Crystal	Symmetry	Case	Functional	Remark	Substitution energy [eV]
Au2Mg5Ba	Immm, no. 71	In atom occupying a Mg lattice site (2-fold site), sublattice concentration 1/20	optPBE-vdW	-	-0.04
chalcopyrite cadmium germanium arsenide	-	P atom occupying an As lattice site, sublattice concentration 1/16	HSE06 hybrid DFT	-	0.03
Mg9Si5	P63/m	Au substituting for Si (site 3 of 3), 1 in 10	MACE-MPA-0 (machine-learned potential)	-	-1.29
Cu4La2MgSi3	P-4m2, no. 115	Hg atom occupying a Mg lattice site, sublattice concentration 1/4	r2SCAN meta-GGA	-	0.27
Ti5O9	P-1, no. 2	Mn atom occupying a Ti lattice site (site 1 of 6), sublattice concentration 1/10	HSE06 hybrid DFT	doubtful: it includes the strain energy of another functional's geometry	2.21
Cd3Zn4S3Te4	R3m	P substituting for S (site 2 of 3), 1 in 9	r²SCAN+D3(BJ)-ATM	doubtful: it includes the strain energy of another functional's geometry	1.94
HfVS2Te2	P2/m	As substituting for Te, 1 in 8	PET-OMat-S (machine-learned potential)	doubtful: it includes the strain energy of another functional's geometry	0.75
AlZn2Rh4Hf	P4/mmm, no. 123	In atom occupying an Al lattice site, sublattice concentration 1/4	GAM	doubtful: it includes the strain energy of another functional's geometry	1.13
Al4InPAs4	Imm2, no. 44	Ga atom occupying an Al lattice site (site 2 of 4), sublattice concentration 1/20	PET-OMat-S (machine-learned potential)	-	0.30
Mg2TiSiN4	Pmn21	O substituting for N (site 1 of 3), 1 in 16	MACE-MPA-0 (machine-learned potential)	-	-2.76
CdFe2Mn	P4/mmm, no. 123	Mg atom occupying a Mn lattice site, sublattice concentration 1/8	PET-OMat-S (machine-learned potential)	-	-0.27
Ca2Ru3O8	P1	N substituting for O (site 7 of 8), 1 in 16	DFT (PBEsol)	doubtful	2.46
filled skutterudite Ru4YP12	-	Cl atom occupying a P lattice site, sublattice concentration 1/24	r²SCAN+SOC	doubtful: it includes the strain energy of another functional's geometry	0.46
Zn3Cd2Mg3O8	Cm, no. 8	S atom occupying an O lattice site (site 4 of 8), sublattice concentration 1/16	r2SCAN meta-GGA	-	3.24
Mg4SrBa5	P4/mmm, no. 123	Sn atom occupying a Mg lattice site (site 1 of 2), sublattice concentration 1/16	r2SCAN meta-GGA	doubtful	-1.44
cubic tantalum carbide	-	Re atom occupying a Ta lattice site, sublattice concentration 1/16	r2SCAN meta-GGA	doubtful	2.92
WCrFeAl	F-43m	Ge substituting for Al, 1 in 8	BEEF-vdW	doubtful: it includes the strain energy of another functional's geometry	0.59
CdGePAs	Cc	Si substituting for P, 1 in 8	HSE06 hybrid DFT	doubtful: it includes the strain energy of another functional's geometry	1.70
Cu9SbAs2S12	I-42m, no. 121	P atom occupying an As lattice site, sublattice concentration 1/4	DFT (PBEsol)	doubtful: it relaxed to a cell whose proportions differ from the given one's by over 8%	-0.49
PtRh2LaB	P2/m, no. 10	Hf atom occupying a La lattice site, sublattice concentration 1/6	r2SCAN meta-GGA	-	0.18
Pd2Te2SeS	-	B substituting for Se in a sheet, 1 in 4	HSE06+D3(BJ)	doubtful: it includes the strain energy of another functional's geometry	2.95
C15 Cr2Nb	Fd-3m, no. 227	Na atom occupying a Nb lattice site, sublattice concentration 1/8	LAK	doubtful: it includes the strain energy of another functional's geometry	3.57
inverse perovskite SnCa3O	-	Br atom occupying an O lattice site, sublattice concentration 1/8	MACE-MPA-0 (machine-learned potential)	-	5.42
Ni4MgO8	R-3m, no. 166	S atom occupying an O lattice site (3-fold site), sublattice concentration 1/16	optPBE-vdW	not the ground state	1.09
SnPdSe4	C2/m, no. 12	As atom occupying a Se lattice site (next to 2 Pd and 1 Sn), sublattice concentration 1/24	r²SCAN+D3(BJ)	-	0.88
Zn3MgTe4	Amm2, no. 38	Au atom occupying a Zn lattice site (site 2 of 2), sublattice concentration 1/12	HSE06 hybrid DFT	-	1.86
Al3Ga2N3P2	R3m, no. 160	S atom occupying a P lattice site (next to 1 Al and 3 Ga), sublattice concentration 1/8	r²SCAN+SOC	-	-0.55
HgCuAgSiS4	I-4, no. 82	Sb atom occupying a S lattice site, sublattice concentration 1/16	r2SCAN meta-GGA	-	1.93
AlGaBN3	P21, no. 4	Ge atom occupying a B lattice site, sublattice concentration 1/6	HSE06 hybrid DFT	doubtful: it includes the strain energy of another functional's geometry	4.93
hcp ruthenium	-	substitutional Fe, sublattice concentration 1/36	DFT (PBEsol)	-	0.23
Ga2CuAsSe2	I-4m2, no. 119	Sn atom occupying an As lattice site, sublattice concentration 1/9	r2SCAN meta-GGA	-	1.72
wadsleyite (magnesium orthosilicate)	Imma, no. 74	As atom occupying a Si lattice site, sublattice concentration 1/4	HSE06 hybrid DFT	doubtful: two programs disagree under PBEsol	6.51